| Crystal | Symmetry | Functional | Result |
|---|---|---|---|
| tetragonal strontium palladium arsenide SrPd2As2 | I4/mmm, no. 139 | r²SCAN | density of states at the Fermi level 0.29 per eV per atom |
| monoclinic Si4H8N2S2 | C2/c, no. 15 | r2SCAN+rVV10 | average distance from the Si site to its 2 nearest neighbors 1.481 angstrom |
| BiMnO(PO4) | P21/c | r2SCAN+U | specific heat at constant volume at 298 K 0.384 J/(g K) |
| Sc2HfGa | P4/mmm | r²SCAN | calculated band gap Eg 0.00 eV |
| GdSn22TaO48 | Cmm2 | r2SCANh | ρ 7.09 g cm⁻³; E_hull (compound itself excluded from the hull) 21 meV per atom |
| rhombohedral calcium lanthanum selenide Ca3La5Se8 | R-3m, no. 166 | r2SCAN+rVV10 | optical dielectric constant (real part, 633 nm) 1.3; Im(ε) at 633 nm 2.7 |
| trigonal BaTlO6I | P312, no. 149 | DD-RSH-CAM | calculated largest gap near EF 5.113 eV; calculated energy gap between occupied and unoccupied states 5.113 eV |
| cubic calcium niobium oxide Ca6NbO8 | Fm-3m, no. 225 | r²SCAN | largest magnetic moment from the spin density integrated over an atomic sphere 0.43 Bohr magnetons |